First-principles data

Formula & Symmetry & experiment & Method & C$_{p}$(300 K) from r2SCAN [J/(mol K)] \\
\hline
O$_{6}$TiZr$_{2}$ & Pbcn, #60 & - & r2SCAN, quasi-harmonic to first order, at constant pressure, with the electrons' part, if any & 171.9 \\
wurtsalt N$_{2}$ZnZr & P3m1, #156 & - & r2SCAN, quasi-harmonic to first order, at constant pressure, with the electrons' part, if any & 79.2 \\
B$_{2}$Ca$_{3}$Rh$_{7}$ & R$\bar{3}$m, #166 & - & r2SCAN, quasi-harmonic to first order, at constant pressure, with the electrons' part, if any & 283 \\
Al$_{5}$S$_{21}$Y$_{9}$ & R3, #146 & - & r2SCAN, quasi-harmonic to first order, at constant pressure, with the electrons' part, if any & 788 \\
ZnCo2O4 & Fd-3m & - & r2SCAN, quasi-harmonic to first order, at constant pressure, with the electrons' part, if any & 121.8 \\
La2OTe2 & Ibam & - & r2SCAN, quasi-harmonic to first order, at constant pressure, with the electrons' part, if any & 121.0 \\
Ga1 Na1 Te2 & I4/mcm, #140 & - & r2SCAN+rVV10, quasi-harmonic to first order, at constant pressure, with the electrons' part, if any & 100.8 \\
cubic potassium bismuthide (K3Bi) & Fm$\bar{3}$m, #225 & - & r2SCAN+rVV10, quasi-harmonic to first order, at constant pressure, with the electrons' part, if any & 106.0 \\
PON (phosphorus oxynitride) & P4$_{1}$, #76 & - & r2SCAN, quasi-harmonic to first order, at constant pressure, with the electrons' part, if any & 41.7 \\
Al$_{2}$O$_{3}$ (aluminum oxide) & P$\bar{3}$m1, #164 & Al2O3 (phase not stated): heat capacity = 79.5 J/(mol K) (300 K) & r2SCAN, quasi-harmonic to first order, at constant pressure, with the electrons' part, if any & 80.0 \\
La2Al2Ge3 & C2/m & - & r2SCAN, quasi-harmonic to first order, at constant pressure, with the electrons' part, if any & 169.4 \\
Ac$_{3}$Au$_{3}$Sb$_{4}$ & I$\bar{4}$3d, #220 & - & r2SCAN, quasi-harmonic to first order, at constant pressure, with the electrons' part, if any & 252 \\
Al$_{16}$As$_{15}$Si & I$\bar{4}$3m, #217 & - & r2SCAN, quasi-harmonic to first order, at constant pressure, with the electrons' part, if any & 710 \\
AlLaO$_{6}$Te & P$\bar{6}$c2, #188 & - & r2SCAN, quasi-harmonic to first order, at constant pressure, with the electrons' part, if any & 162.0 \\
IrLaO$_{3}$ & Pnma, #62 & - & r2SCAN, quasi-harmonic to first order, at constant pressure, with the electrons' part, if any & 102.0 \\
Al$_{2}$GaNi & Pnma, #62 & - & r2SCAN, quasi-harmonic to first order, at constant pressure, with the electrons' part, if any & 92.8 \\